DFT results

Task: estimate the HSE06 result for CoPt8 in I4/mmm.
Answer: net spin moment 0.6 Bohr magnetons per atom

Task: estimate the r2SCAN result for Ta5As4Se in P-6m2.
Answer: net spin moment 0.0 Bohr magnetons per atom

Task: estimate the r²SCAN+rVV10 result for Ti2SbSe2 in R-3m.
Answer: net spin moment 0.0 Bohr magnetons per atom

Q: What does r²SCAN+U give for CeGaO3 in Pnma?
A: The net spin moment is 0.2 Bohr magnetons per atom.

Task: estimate the r2SCAN result for VCr3Al2 in P4mm.
Answer: net spin moment 0.1 Bohr magnetons per atom

Task: estimate the r2SCAN result for Gd3Mg3InGa2 in P-62m.
Answer: net spin moment 0.0 Bohr magnetons per atom

Task: estimate the r²SCAN+rVV10 result for MgNiFeSnSe4 in Pmma.
Answer: net spin moment 0.0 Bohr magnetons per atom

Q: What does r²SCAN+rVV10 give for 6R-TaSe2 in R3m?
A: The net spin moment is 0.1 Bohr magnetons per atom.

Q: What does r²SCAN+D4 give for 1T'-TaTe2 in C2/m?
A: The net spin moment is 0.0 Bohr magnetons per atom.

Q: What does vdW-DF2 give for CrCo5 in Cm (remark: doubtful)?
A: The net spin moment is 0.7 Bohr magnetons per atom.

Q: What does r²SCAN+rVV10 give for ordered Mg0.5Hg0.5Te in R3m?
A: The net spin moment is 0.0 Bohr magnetons per atom.

Task: estimate the r2SCAN result for Y8C3As2 in C2/m.
Answer: net spin moment 0.2 Bohr magnetons per atom

Q: What does r2SCAN give for Cs2Cu2CrTe4 in C2/m?
A: The net spin moment is 0.3 Bohr magnetons per atom.

Q: What does r2SCAN give for SrAgHg2F8 in I-4m2?
A: The net spin moment is 0.1 Bohr magnetons per atom.

Task: estimate the r2SCAN result for HfMoFe4 in F-43m.
Answer: net spin moment 1.6 Bohr magnetons per atom

Task: estimate the PBEsol result for MnTiVS4 in Cm.
Answer: net spin moment 0.4 Bohr magnetons per atom